Simulation summary

## orthorhombic Sr2SnGe2 (Cmmm)
r²SCAN results
unscreened free-carrier plasma energy ħω_p: 4.03 eV
minimum Drude plasma frequency over polarization directions: 3.53 eV
lowest bulk plasmon energy: 12.58 eV
plasmonic figure of merit −ε′/ε″ at 633 nm: 0.03
solar absorptance αs (opaque): 50 %
VLT (10 nm film): 36 %

## tetragonal Hf2MoSn (P4/mmm)
r²SCAN results
unscreened free-carrier plasma energy ħω_p: 3.76 eV
minimum Drude plasma frequency over polarization directions: 3.57 eV
lowest bulk plasmon energy: 14.14 eV
solar absorptance αs (opaque): 46 %
VLT (10 nm film): 20 %
spectral width of the hyperbolic regime: 0.00 eV

## orthorhombic Ag5Ge (Cmmm)
r²SCAN results
unscreened free-carrier plasma energy ħω_p: 6.92 eV
minimum Drude plasma frequency over polarization directions: 6.67 eV
plasmonic figure of merit −ε′/ε″ at 633 nm: 1.0
solar absorptance αs (opaque): 23 %
VLT (10 nm film): 30 %
spectral width of the hyperbolic regime: 0.00 eV

## orthorhombic YSn5 (Pmmn)
r²SCAN results
unscreened free-carrier plasma energy ħω_p: 4.84 eV
minimum Drude plasma frequency over polarization directions: 4.05 eV
lowest bulk plasmon energy: 13.79 eV
plasmonic figure of merit −ε′/ε″ at 633 nm: 0.57
solar absorptance αs (opaque): 25 %
VLT (10 nm film): 10 %